Computed values

rhombohedral Ba2PI (space group No. 166) | AFQMC on the volume (against r²SCAN+rVV10) | relative AFQMC correction to the equilibrium volume: -0.7 %